First-principles data

r2SCAN+U predicts that CCoNa5O5 in #3 has an E above hull of 37 meV/atom and a volumetric mass density of 2.46 g/cc.
r2SCAN+rVV10 predicts that CuTe(001) grown on Mo2N(100) has a work of separation of 1.37 J/m², a shortest nearest-neighbor distance across the interface of 2.69 Å and a contact potential difference V_CPD of 0.665 eV.
r2SCAN+U predicts that Cu2GeSiO6 in Pmmn has a maximum local moment m_max of 0.73 Bohr magnetons, a saturation magnetic polarisation J_s of 0.00 T and an energy change from FM to the most stable non-FM ordering of -7 meV per magnetic atom.
r2SCAN predicts that Ti3Sn in I4/mmm has a real part of the dielectric constant at a wavelength of 633 nm of 0.59 and an imaginary part of the dielectric function at 633 nm of 24.
r2SCAN+rVV10 predicts that CsReBr4 in Pbca has a separation of the two highest valence bands in the VBM spin channel of 0.00 eV.
PBEsol gives F6FeK in #166 a ΔE_f of -2.18 eV/atom.
r2SCAN predicts that As2Ca2Zn in #36 has a Froehlich coupling parameter of the electron polaron of 0.714, a polaron binding energy for electrons of 21 meV, a polaron-renormalized electron effective mass of 0.40 m_e, an α_h of 0.727, a polaron binding energy for holes of 21 meV and a hole polaron effective mass of 0.44 m_e.
HSE06 gives Co2FeO24P6V3 in #1 a computed band gap of 1.56 eV.
HSE06 gives the Mg_Si-Mg_Si complex in 4H-CSi (remark: Mg_Si–Mg_Si can rearrange into a lower defect) an association energy (Fermi energy at the valence band edge, energy released on pairing) of -0.24 eV, an association energy (Fermi energy at mid-gap, energy released on pairing) of -0.90 eV and an association energy (neutral pair from neutral constituents, energy released on pairing) of 0.14 eV.
PBE gives Cd3FeY10 in #194 a volume per atom of 27.9 Å^3/atom.
r2SCAN+rVV10 predicts that C15H12O2 in #4 has a distance between the nearest carbon and hydrogen atoms of 1.08 Å, a distance between the nearest carbon and oxygen atoms of 1.21 Å and a NN C–C separation of 1.39 Å.
r2SCAN + SOC predicts that p-type carriers in O3W in #193 has a S (300 K, doping 1e+18 cm⁻³) of 722 μV/K, a S (300 K, doping 1e+19 cm⁻³) of 523 μV/K, a S (300 K, doping 1e+20 cm⁻³) of 325 μV/K and a S (300 K, doping 1e+21 cm⁻³) of 132 μV/K.
AM05 gives skutterudite As3Co in #204 a K_0 of 129 GPa. In the lab, it shows a bulk modulus of 101 GPa (skutterudite).
TASK gives ClCs2N3 in #127 (remark: doubtful) an orientationally averaged effective hole mass (harmonic average) of 3.084 m_e.
r2SCAN gives L10 CrPt in P4/mmm a ΔE_f of -0.48 eV/atom.
r2SCAN predicts that Au3Ga2Pd4 in #12 has a computed E_gap with SO coupling of 0.00 eV.